Computed values

tetragonal VGeBi (#107)
functional: LDA
min. optical phonon freq. at Γ (imag. as negative): 71.32 cm^-1

NaInZrSe3 (P21/m), on the lattice of AgInZrSe3
functional: r²SCAN
min. optical phonon freq. at Γ (imag. as negative): 11.01 cm^-1

rhombohedral BaTiO₃, -0.8% isotropic strain within the (112̄0) plane
functional: PBEsol
min. optical phonon freq. at Γ (imag. as negative): 155.8 cm^-1
average high-frequency dielectric constant: 6.142
directionally averaged long-wavelength refractive index: 2.478
measured: unstrained BaTiO3 (P4mm): electronic permittivity 5.76 (square of refractive index), refractive index 2.4 (average index)

Cs2SrMgI2Br4 (I4/mmm), on the lattice of Cs2CaMgI2Br4
functional: PBEsol
min. optical phonon freq. at Γ (imag. as negative): -35.08 cm^-1
average high-frequency dielectric constant: 3.474
directionally averaged long-wavelength refractive index: 1.864
signed birefringence (n_ε − n_ω): 0.034

trigonal FrRbAg₂Te₂ (#164), shear strain of +1.12% between the [112̄0] and [11̄00] directions
functional: PBEsol
min. optical phonon freq. at Γ (imag. as negative): 34.44 cm^-1

monoclinic CdZn₃Se₃Te (#8), +1.5% axial strain in the [001] direction
functional: r²SCAN
min. optical phonon freq. at Γ (imag. as negative): 32.23 cm^-1

cubic FeCo₂Pb (#225)
functional: r²SCAN
min. optical phonon freq. at Γ (imag. as negative): 154.1 cm^-1

rhombohedral Lu₂IrNi₃ (#166), in the unit cell of Sc₂IrNi₃
functional: SevenNet-0 (machine-learned potential)
min. optical phonon freq. at Γ (imag. as negative): 62.37 cm^-1

orthorhombic La₂Au₃Ga (#25)
functional: r²SCAN
min. optical phonon freq. at Γ (imag. as negative): 53.36 cm^-1

CsVOBrCl3 (P1), -1% biaxial strain in the (100) plane
functional: PBEsol
min. optical phonon freq. at Γ (imag. as negative): 41.85 cm^-1

tetragonal Zr₂Ge (#129)
functional: PBEsol
min. optical phonon freq. at Γ (imag. as negative): 107.4 cm^-1
ρ_ab (phonon-limited, 300 K): 30.18 μΩ·cm
ρ_ph(300 K) along c: 36.86 μΩ·cm
λ_e-ph: 0.413
mean free path l_e of conduction electrons at room temperature: 5.522 nm

hexagonal Li₆AsBi (#187)
functional: PBEsol
min. optical phonon freq. at Γ (imag. as negative): 59.63 cm^-1

rhombohedral As₄Te₃ (#166), P = 1.5 GPa
functional: LDA
min. optical phonon freq. at Γ (imag. as negative): 57.64 cm^-1

monoclinic CaY₃Pt₄Mg₂ (#5)
functional: r²SCAN
min. optical phonon freq. at Γ (imag. as negative): 63.72 cm^-1

TiMnCoSn (F-43m), -1.5% biaxial strain in the (001) plane
functional: HISS
min. optical phonon freq. at Γ (imag. as negative): 239.9 cm^-1

tetragonal RuNi₂Al₃ (#123)
functional: PET-OMat-S (machine-learned potential)
min. optical phonon freq. at Γ (imag. as negative): 128.5 cm^-1

rhombohedral InGeSbSe₄ (#160), shear strain of +6.75% between the [112̄0] and [0001] directions
functional: r2SCAN+rVV10
min. optical phonon freq. at Γ (imag. as negative): 26.43 cm^-1

omega-phase Ti
functional: GFN1-xTB (tight binding)
min. optical phonon freq. at Γ (imag. as negative): -48.76 cm^-1

NiPtGe (F-43m)
functional: PBEsol
min. optical phonon freq. at Γ (imag. as negative): 177.5 cm^-1

trigonal HfZr₃SSe₇ (#156)
functional: r2SCAN+D3(BJ)
min. optical phonon freq. at Γ (imag. as negative): 15.87 cm^-1

orthorhombic CdMg₃O₄ (#25)
functional: MACE-MPA-0 (machine-learned potential)
min. optical phonon freq. at Γ (imag. as negative): 86.13 cm^-1

Sr2MnO4 (I4/mmm)
functional: SevenNet-l3i5 (machine-learned potential)
remark: not the ground state
min. optical phonon freq. at Γ (imag. as negative): 111.4 cm^-1

monoclinic Li₂TeIBr₅ (#8), +2% axial strain along [100] at fixed cross-section
functional: HSE06+D3
min. optical phonon freq. at Γ (imag. as negative): 51.41 cm^-1

tetragonal Cr₇Ir (#139)
functional: r²SCAN
remark: doubtful
min. optical phonon freq. at Γ (imag. as negative): 153.8 cm^-1